Calculated properties

compound & symmetry & functional & result \\
\hline
C20H22N2NiO10S2 & P-1 & r²SCAN+rVV10 & elastic tensor component C45 -12.8 GPa; elastic tensor component C46 -1.9 GPa; elastic tensor component C56 0.0 GPa \\
Ni2SbSe3 & R-3m, No. 166 & r²SCAN+rVV10 & electronic density of states N(E_F) with SO coupling 0.45 per eV per atom \\